Calculated properties

formula, space group, functional, result
ZrPdSb, Pnma, r²SCAN+rVV10, unit cell volume 234.0 Å³; number of atoms in the cell 12; volume per atom 19.50 Å³
Mg2NiS3O, Amm2, r2SCAN, conventional cell volume 223.6 Å³; number of atoms in the cell 14
Ta3NbN4O4, P1, optPBE-vdW, unit cell volume 131.5 Å³; number of atoms in the cell 12
MgAlGeN3, Pna2_1, r2SCAN, unit cell volume 270.7 Å³; number of formula units Z 4; volume per atom 11.28 Å³
Lu16Cu15FeO48, P1, r²SCAN+U, volume of the conventional unit cell 868.0 Å³; number of atoms in the cell 80
SrPdAuAsSb, P4/nmm, r2SCAN, unit cell volume (10 atoms) 229.1 Å³
HgZnTe2, R3m, HSE06, unit-cell volume (hexagonal axes) 385.3 Å³; number of formula units Z 3
CuMnTeO6, Pc, r²SCAN+U, unit cell volume (Z = 2) 186.3 Å³
In2GaAlS6, R3, MACE-MPA-0 (machine-learned potential), unit-cell volume (hexagonal axes) 611.1 Å³; number of formula units Z 3
LuHf3Ti2, P-62m, r2SCAN, volume of the unit cell 128.9 Å³; number of formula units Z 1
1T-vanadium(IV) sulfide, -, r²SCAN+D3(BJ), conventional cell volume 50.50 Å³; number of formula units Z 1; volume per atom 16.83 Å³
Nb7Ru, I4/mmm, PBEsol, unit cell volume 270.1 Å³; number of atoms in the cell 16; volume per atom 16.88 Å³
ZrSn2O6, P-31m, HSE06, cell volume 109.3 Å³; number of atoms in the cell 9
La3Mg2Pt3In, Amm2, r2SCAN, cell volume V 427.1 Å³; number of formula units Z 2
PbN3Br, Pnma, PET-MAD-S 1.6 (machine-learned potential), unit cell volume (20 atoms) 381.4 Å³
B1 silver(I) chloride, -, PW91, cell volume (8 atoms) 176.0 Å³
WRu2Zn, P4/mmm, r2SCAN, unit cell volume (4 atoms) 56.48 Å³
LuSc2N3, Immm, PBE, unit-cell volume (Z = 2) 146.7 Å³; volume per atom 12.22 Å³
Ge4Se3S, R3m, r²SCAN+rVV10, cell volume V (hexagonal axes) 538.6 Å³; number of formula units Z 3; volume per atom 22.44 Å³
InAu7O4, C2/m, PBE, volume of the unit cell (Z = 2) 462.2 Å³
VCr2C, Cmcm, r2SCAN, conventional cell volume 157.8 Å³; number of formula units Z 4; volume per atom 9.860 Å³
cubic barium titanium oxide, -, PBEsol, unit cell volume (5 atoms) 63.25 Å³
PrAgO3, R-3c, PBEsol, "unit cell volume (hexagonal axes, 30 atoms) 391.7 Å³"
Cs4InCrCl8, I4/mmm, r²SCAN+U, cell volume V 1508 Å³; number of formula units Z 2